Calculated properties

At the r²SCAN level, Co₂Al (Cmmm) shows a magnetisation μ_0M of 0.94 T and a spin polarization at the Fermi level of 14 %. At the r2SCAN+U level, KCr(CO₃)(PO₄) (P2₁) shows a magnetisation μ_0M of 0.16 T. At the r2SCAN+U level, Ti₂WO₆ (C2/m) shows a magnetisation μ_0M of 0.24 T. At the r2SCAN+rVV10 level, PaTeI₂ (Cm) shows a magnetisation μ_0M of 0.075 T. According to r²SCAN, Ce₂Hf₂O₅Se₂ (I4/mmm) has a magnetisation μ_0M of 0.12 T. At the r²SCAN level, V₃Co₂₀B₆ (Fm-3m) shows a magnetisation μ_0M of 0.90 T and a spin polarization at the Fermi level of -50 %. According to r²SCAN, Mn2NiPd9 (P4/mmm) has a magnetisation μ_0M of 0.81 T. According to r2SCAN+U, NaLi₂MnO₄ (Pmn2₁) has a magnetisation μ_0M of 0.26 T.